DFT results

PBEsol predicts that Ga₂AlP₃ (I4̄m2, tetragonal) (-0.75% equibiaxial strain in (001)) has an energy relative to the unstrained cell of 1.056 meV/atom and a mean in-plane stress, positive in tension of -1.046 GPa.
r2SCAN predicts that ScZrPd₂Zn₂ (P3̄m1, trigonal) has an interband ε2 (0.5 eV) of 92, an interband ε2 (0.75 eV) of 61, an interband ε2 (1 eV) of 43, an interband ε2 (1.25 eV) of 24, an interband ε2 (1.5 eV) of 17 and an interband ε2 (2 eV) of 16.
PBEsol predicts that Ti₂SiN (P6₃/mmc, hexagonal) (compare: mixture) has a volume in PBEsol of 12.01 Å³ per atom and a formation energy in PBEsol of -1.368 eV per atom.
r2SCAN predicts that NdY₃S₆ (P2₁/m, monoclinic) has a rms displacement along one axis at 0 K (Nd) of 0.035 Å, a rms displacement along one axis at 0 K (Y) of 0.040 Å and a rms displacement along one axis at 0 K (S) of 0.051 Å.